First-principles data

Sc4Pd4Pt5 in I4/m
functional: DFT-r2SCAN
mean Bader charge (Sc): 1.67 e
mean Bader charge (Pd): -0.51 e
mean Bader charge (Pt): -0.93 e

Nd₂LiSi₂ in No. 127
functional: DFT-r2SCAN
mean Bader charge (Li): 0.85 e
mean Bader charge (Nd): 1.23 e
mean Bader charge (Si): -1.65 e

GaTl₂NaF₆ in No. 225
functional: DFT-r2SCAN
mean Bader charge (Na): 0.91 e
mean Bader charge (Tl): 0.89 e
mean Bader charge (Ga): 2.18 e
mean Bader charge (F): -0.81 e

BiAg₅Se₆ in No. 12
functional: DFT-r2SCAN
mean Bader charge (Ag): 0.41 e
mean Bader charge (Bi): 1.12 e
mean Bader charge (Se): -0.53 e

InMnO₃ in No. 11
functional: r2SCAN+U
mean Bader charge (Mn): 1.79 e
mean Bader charge (In): 1.98 e
mean Bader charge (O): -1.26 e

Cr₃Se₂S₂ in No. 12
functional: DFT-r2SCAN
mean Bader charge (Cr): 1.28 e
mean Bader charge (Se): -0.93 e
mean Bader charge (S): -0.99 e

AlMn₄Ta₃ in No. 123
functional: DFT-r2SCAN
mean Bader charge (Ta): 0.62 e
mean Bader charge (Mn): -0.56 e
mean Bader charge (Al): 0.36 e

Pt₄Er₅ in No. 62
functional: DFT-r2SCAN
mean Bader charge (Er): 1.60 e
mean Bader charge (Pt): -2.00 e

CdCoTb₄ in No. 216
functional: DFT-r2SCAN
mean Bader charge (Tb): 0.87 e
mean Bader charge (Co): -2.07 e
mean Bader charge (Cd): -1.30 e

Zn₈Mg₃Y in No. 160
functional: DFT-r2SCAN
mean Bader charge (Y): 1.47 e
mean Bader charge (Mg): 1.53 e
mean Bader charge (Zn): -0.76 e

Cs2TiGe3O9 in P63/m
functional: DFT-r2SCAN
mean Bader charge (Cs): 0.89 e
mean Bader charge (Ti): 2.45 e
mean Bader charge (Ge): 2.48 e
mean Bader charge (O): -1.29 e

Sn₂AlTi₈ in No. 12
functional: DFT-r2SCAN
mean Bader charge (Ti): 0.50 e
mean Bader charge (Al): -0.96 e
mean Bader charge (Sn): -1.52 e

InHg₂RbI₄ in No. 1
functional: r2SCAN+rVV10
mean Bader charge (Rb): 0.84 e
mean Bader charge (Hg): -0.03 e
mean Bader charge (In): 1.12 e
mean Bader charge (I): -0.47 e

RuMn₃Ca₄Si₄ in No. 115
functional: DFT-r2SCAN
mean Bader charge (Ca): 1.34 e
mean Bader charge (Mn): 0.37 e
mean Bader charge (Ru): -1.04 e
mean Bader charge (Si): -1.36 e

CeLaBr₆ in No. 38
functional: r2SCAN+rVV10
mean Bader charge (La): 2.01 e
mean Bader charge (Ce): 1.98 e
mean Bader charge (Br): -0.66 e

Sn₂YBa₃O₉ in No. 164
functional: DFT-r2SCAN
mean Bader charge (Ba): 1.59 e
mean Bader charge (Y): 2.20 e
mean Bader charge (Sn): 2.56 e
mean Bader charge (O): -1.34 e